DFT results

| Compound | Symmetry | System | Functional | Remark | Result |
|---|---|---|---|---|---|
| Ba1 Ca1 Mg1 P1 Sb1 | Cmc21, #36 | - | hybrid DFT (HSE06) | - | calculated bandgap energy 1.30 eV |
| Au3 Ba4 Sn20 | R3m, #160 | - | DFT (r2SCAN) | - | heat of formation -0.35 eV/atom |
| ordered Sr1.5Ca1.5Pb5 | C2, #5 | - | DFT (r2SCAN) | - | density 7.937 g/cm3; avg. NN distance rNN 3.282 Å; lattice parameter a 8.691 Å; lattice parameter b 10.75 Å; c-axis length 10.99 Å; conventional-cell β 90.68 ° |
| InAlGa2Sb4 | I-4 | - | DFT (PBEsol) | - | heat of formation -0.10 eV/atom |
| C11H11FO2 | P21, #4 | - | r²SCAN+rVV10 | - | B/G ratio 2.29; longitudinal wave speed cL 3.64 km s⁻¹; transverse sound velocity 1.91 km s⁻¹; Debye-averaged speed of sound 2.14 km s⁻¹; ΘD 313 K; glass limit of κ_lat 1.0 W/m-K |
| C11H8F7N2O3PS | Pc, #7 | - | r²SCAN+rVV10 shifted to the HSE06 gap | - | direct absorption edge (α = 1 μm⁻¹) 4.07 eV; calculated optical absorption onset relative to Eg 0.00 eV; direct absorption edge (α = 10 μm⁻¹) 4.64 eV; α_dir(589 nm) 0.00 per μm; photovoltaic efficiency limit of a 0.5 μm film from direct optical transitions 0.0 % |
| lanthanum zirconium oxide (La2Zr2O7) | Cmc21, #36 | hole-type charge carriers | r²SCAN + spin-orbit coupling | The holes are so heavy that they may hop rather than move in bands, which the calculation assumes | thermoelectric power at 900 K and a carrier density of 1e+18 cm⁻³ 868 uV/K; thermoelectric power at 900 K and a carrier density of 1e+19 cm⁻³ 670 uV/K; thermoelectric power at 900 K and a carrier density of 1e+20 cm⁻³ 471 uV/K; thermoelectric power at 900 K and a carrier density of 1e+21 cm⁻³ 276 uV/K |
| S4 Sn1 Y5 | I4/m, #87 | - | DFT (r2SCAN) | - | lightness in the CIE L*a*b* color space 60; a* value -1; CIELAB b* -5; CIE 1976 a,b chroma 5 |
| CsAsIF3 | C2/m | - | DFT (r2SCAN) | - | shortest As–F distance 1.77 Å; shortest Cs–F distance 3.12 Å; shortest As–I distance 3.31 Å |
| Au1 Ba1 Ga2 Sn1 | Imm2, #44 | - | DFT (r2SCAN) | - | ρλ figure of merit along the worst transport axis 31.1 ×10⁻¹⁶ Ω m² |
| ordered Mg0.5Cd0.5Te | Pmc21, #26 | - | r²SCAN+rVV10 | without LO-TO splitting | highest Γ-point phonon frequency 259 cm^-1 |
| Ce1 Ir2 Zn20 | Fd-3m, #227 | - | DFT (r2SCAN) | - | number of electrons in occupied 5d states per Ce atom 3.9; barycentre of the filled part of the Ce 5d band referenced to the Fermi energy -2.21 eV; number of electrons in occupied 4f states per Ce atom 1.1; barycentre of the filled part of the Ce 4f band referenced to the Fermi energy -0.29 eV; number of electrons in occupied 5d states per Ir atom 8.6; barycentre of the filled part of the Ir 5d band referenced to the Fermi energy -3.27 eV |
| Cd1 Ge2 O8 Ra3 | P-3m1, #164 | - | DFT (r2SCAN) | - | effective mass of holes in the a–b plane 5.1 m₀; c-axis hole mass mh,c 2.7 m₀ |
| PbBi4Te7 | P-3m1 | (0001) surface, ending in Te over Bi, Te and Bi, from the bulk band edges | r²SCAN+rVV10 | - | surface electron affinity (EA) 4.49 eV |
| Al1 Ir1 Zr2 | P21/m, #11 | - | DFT (r2SCAN) | - | K0 129 GPa |
| CrB-type yttrium monosilicide | Cmcm, #63 | - | DFT (r2SCAN) | - | K0 93 GPa |